Calculated properties

Formula  Symmetry  Theory  Result
Hf2Ni2BiSb  C2/m  r2SCAN+D3(BJ)  volume of the conventional unit cell 507.2 Å³; number of atoms in the cell 24
Ru4GeSi3  R3  optB86b-vdW  conventional cell volume (hexagonal axes) 324.6 Å³; number of formula units Z 3